With LDA, we obtain for CdSbO2F (P21/m) (+1% biaxial strain in the (100) plane) a calculated min. direct gap of 2.042 eV.
With evGW@r2SCAN, we obtain for orthorhombic Cd3Hg2Se5 (Imm2) a calculated min. direct gap of 0.531 eV.
With rev-vdW-DF2, we obtain for monoclinic PtTeBr2 (P2_1/m) a calculated min. direct gap of 1.174 eV.
Calculations on CdCN2 (R-3m) (+1% biaxial strain in the (0001) plane) with rev-vdW-DF2 yield a calculated min. direct gap of 2.200 eV.
Calculations on α-tetraphosphorus pentasulfide with HSE06+D3(BJ) yield a calculated min. direct gap of 3.284 eV.
With HSE06, we obtain for trigonal Pb2SnSSe2 (P-3m1) a calculated min. direct gap of 0.424 eV.
Calculations on tetragonal Cu2AlBSe4 (I-4) (uniaxially strained by -3% along [001]) with HSE06 yield a calculated min. direct gap of 2.518 eV, an elastic strain energy of 3.515 meV per atom and an applied uniaxial stress (σ > 0 for tension) of -1.866 GPa.
Calculations on triclinic C10H6Se2 (P-1) (at a pressure of 1 GPa) with r2SCAN+D3(BJ) yield a calculated min. direct gap of 2.315 eV.
Calculations on Sc2Se2Te (Immm) with AM05 yield a calculated min. direct gap of 1.146 eV.
With HISS, we obtain for orthorhombic dicopper tin trisulfide (Imm2) (biaxially strained by +2% in the (001) plane) (remark: doubtful) a calculated min. direct gap of 1.095 eV.
With HSE06+D3(BJ), we obtain for trigonal Sn2S3Te (P-3m1) (biaxially strained by +0.5% in the (0001) plane) a calculated min. direct gap of 1.274 eV, an elastic strain energy of 0.528 meV per atom and a half-trace of the in-plane stress tensor (compression negative) of 0.696 GPa.
Calculations on triclinic C16H12N8O2 (P-1) with SOGGA yield a calculated min. direct gap of 2.106 eV.
Calculations on C2H6Cl5TaTe (Cmc21) (at 3 GPa) with RS-DDH yield a calculated min. direct gap of 3.253 eV.
With HISS+SOC, we obtain for Y3Sc3B2N8 (R3m) a calculated min. direct gap of 2.187 eV.
With HISS, we obtain for Y6UO12 (R-3) a calculated min. direct gap of 4.719 eV and a hole eff. mass (directional harmonic avg.) of 2.303 mₑ.
With HSE06, we obtain for Ga2Al2P3As (P3m1) a calculated min. direct gap of 2.036 eV.